Computed values

Calculations on RbNa6BiO6 (R-3m) with DFT (r2SCAN) yield an EFG tensor eigenvalue V_zz for O of 10.2 ×10²¹ V/m², an O quadrupolar asymmetry parameter η_Q of 0.14, an absolute value of eQV_zz/h at the oxygen nucleus of 6.30 MHz and a highest O NQR frequency of 1.88 MHz.